Computed values

- SrCa3Rh in Pm-3m: r²SCAN interband part of Im ε(ω) at a photon energy of 3 eV 5.4, interband part of Im ε(ω) at a photon energy of 5 eV 1.9
- Ir2Zn2B in Cmcm: r²SCAN interband part of Im ε(ω) at a photon energy of 0.5 eV 45, interband part of Im ε(ω) at a photon energy of 0.75 eV 37, interband part of Im ε(ω) at a photon energy of 1 eV 26, interband part of Im ε(ω) at a photon energy of 1.25 eV 21, interband part of Im ε(ω) at a photon energy of 1.5 eV 15, interband part of Im ε(ω) at a photon energy of 2 eV 16
- ZrPd2Au in I4/mmm: r²SCAN interband part of Im ε(ω) at a photon energy of 3 eV 18, interband part of Im ε(ω) at a photon energy of 5 eV 10
- Ti3Ni in Cmcm: r²SCAN interband part of Im ε(ω) at a photon energy of 0.5 eV 78, interband part of Im ε(ω) at a photon energy of 0.75 eV 58, interband part of Im ε(ω) at a photon energy of 1 eV 45, interband part of Im ε(ω) at a photon energy of 1.25 eV 41, interband part of Im ε(ω) at a photon energy of 1.5 eV 35, interband part of Im ε(ω) at a photon energy of 2 eV 21
- Li4La3Ge4 in Immm: r²SCAN interband part of Im ε(ω) at a photon energy of 3 eV 15, interband part of Im ε(ω) at a photon energy of 5 eV 9.3
- SrCa4Zn5 in P4/mmm: r²SCAN interband part of Im ε(ω) at a photon energy of 0.5 eV 62, interband part of Im ε(ω) at a photon energy of 0.75 eV 20, interband part of Im ε(ω) at a photon energy of 1 eV 9.3, interband part of Im ε(ω) at a photon energy of 1.25 eV 6.1, interband part of Im ε(ω) at a photon energy of 1.5 eV 5.0, interband part of Im ε(ω) at a photon energy of 2 eV 10
- HfNi3 in P6_3/mmc: r²SCAN interband part of Im ε(ω) at a photon energy of 3 eV 18, interband part of Im ε(ω) at a photon energy of 5 eV 10
- La3MgZn8 in R3m: r²SCAN interband part of Im ε(ω) at a photon energy of 0.5 eV 118, interband part of Im ε(ω) at a photon energy of 0.75 eV 92, interband part of Im ε(ω) at a photon energy of 1 eV 60, interband part of Im ε(ω) at a photon energy of 1.25 eV 47, interband part of Im ε(ω) at a photon energy of 1.5 eV 39, interband part of Im ε(ω) at a photon energy of 2 eV 24